First-principles data

compound  symmetry  method  result
triclinic GeLiTe2  P-1  r2SCAN+rVV10  ΔEf -0.48 eV/atom
orthorhombic MgO5Sn2  Cmcm  PET-OMat-S+D3(BJ) (machine-learned potential)  Tr(κL)/3 at 300 K 8.073 W/(m K); isotopically pure lattice thermal conductivity κ_pure at 300 K, averaged over x, y and z 8.164 W/(m K)